rock-salt YS (space group Fm-3m), spin-orbit: if heavy
functional: r²SCAN
logarithmic mean energy of the phonons that couple in r2SCAN, with any correction for spin-orbit coupling: 14.6 meV
London penetration depth without defects in r2SCAN, with any correction for spin-orbit coupling: 37 nm
coherence length without defects in r2SCAN, with any correction for spin-orbit coupling: 164 nm
spread of the superconducting gap over the Fermi surface in r2SCAN, with any correction for spin-orbit coupling: 62 %
product of λ and the phonons' mean square energy in r2SCAN, with any correction for spin-orbit coupling: 235 meV²